Simulation summary

We ran r²SCAN on orthorhombic Sc2GeS4 (Pnma, orthorhombic) and found that its energy above hull is 78 meV/atom, its cohesive energy is 4.97 eV/atom and its density is 3.25 g/cm³.

When rhombohedral Cs2Li2PuO6 (R-3m, rhombohedral) is calculated with r²SCAN, the energy above hull is 107 meV/atom, the cohesive energy is 4.31 eV/atom, the density is 5.39 g/cm³ and the formation energy with spin-orbit coupling is -2.130 eV/atom.

We ran r²SCAN+rVV10 on tetragonal CeYO2I2 (P4mm, tetragonal) and found that its energy above hull is 14 meV/atom, its cohesive energy is 5.89 eV/atom, its density is 5.78 g/cm³ and its formation energy with spin-orbit coupling is -2.996 eV/atom.

We ran r²SCAN+rVV10 on V2O4(SO4) (Pnma) and found that its energy above hull is 84 meV/atom, its cohesive energy is 5.25 eV/atom and its density is 2.98 g/cm³.

When Y3ScS6 (R-3) is calculated with r²SCAN, the energy above hull is 19 meV/atom, the cohesive energy is 5.75 eV/atom and the density is 3.41 g/cm³.

When IrP2O7 (P-1) is calculated with r²SCAN, the energy above hull is 0.0 meV/atom, the cohesive energy is 5.20 eV/atom, the density is 4.82 g/cm³, the formation energy with spin-orbit coupling is -1.838 eV/atom and the cohesive energy with spin-orbit coupling is 5.14 eV/atom.

We ran r²SCAN+U on Ba3MnO5 (I4/mcm) and found that its energy above hull is 52 meV/atom and its density is 5.83 g/cm³.

We ran r²SCAN+rVV10 on orthorhombic K2CaPbSb2 (Ibam, orthorhombic) and found that its energy above hull is 45 meV/atom, its cohesive energy is 2.79 eV/atom, its density is 4.15 g/cm³ and its formation energy with spin-orbit coupling is -0.652 eV/atom.

We ran r²SCAN on tetragonal La2O2ICl (P4mm, tetragonal) and found that its energy above hull is 23 meV/atom, its cohesive energy is 5.95 eV/atom, its density is 5.62 g/cm³ and its formation energy with spin-orbit coupling is -3.266 eV/atom.

When HgCo2Cl6 (C2/c) is calculated with r²SCAN+U+rVV10, the energy above hull is 74 meV/atom, the density is 3.91 g/cm³ and the formation energy with spin-orbit coupling is -0.887 eV/atom.

We ran r²SCAN on YPdScSe3 (Cmcm) and found that its energy above hull is 106 meV/atom, its cohesive energy is 4.94 eV/atom and its density is 6.28 g/cm³.

When monoclinic Co3(N2H4)2(N3)6 (P21/c, monoclinic) is calculated with r²SCAN, the energy above hull is 368 meV/atom, the cohesive energy is 3.94 eV/atom and the density is 2.30 g/cm³.

We ran r²SCAN+U on monoclinic Tl2BaFe3F12 (C2/m, monoclinic) and found that its energy above hull is 8 meV/atom, its density is 5.39 g/cm³ and its formation energy with spin-orbit coupling is -2.736 eV/atom.

We ran r²SCAN+rVV10 on monoclinic PtBr2Cl6 (C2/c, monoclinic) and found that its energy above hull is 52 meV/atom, its cohesive energy is 2.25 eV/atom, its density is 3.96 g/cm³ and its formation energy with spin-orbit coupling is -0.371 eV/atom.

When triclinic CrVO3 (P1, triclinic) is calculated with r²SCAN+U, the energy above hull is 5 meV/atom and the density is 5.05 g/cm³.

We ran r²SCAN on cubic BaCaHfSnO6 (F-43m, cubic) and found that its energy above hull is 90 meV/atom, its cohesive energy is 6.07 eV/atom, its density is 6.86 g/cm³ and its formation energy with spin-orbit coupling is -2.986 eV/atom.